First-principles data

formula & space group & theory & result \\
\hline
Cd$_{6}$Te$_{5}$Se & P31m, no. 157 & DFT (PBEsol) & cell volume (Z = 1) 397.1 Å³ \\
AuH$_{4}$WNTe$_{4}$ & I$\bar{4}$, no. 82 & HSE06+D3 & cell volume 466.5 Å³; number of formula units Z 2 \\
zinc-blende AlP & F-43m & PBE+D3(BJ) & cell volume (8 atoms) 162.1 Å³ \\
TlCsP$_{2}$S$_{6}$ & Pmmn, no. 59 & r2SCAN meta-GGA & cell volume (Z = 2) 570.2 Å³ \\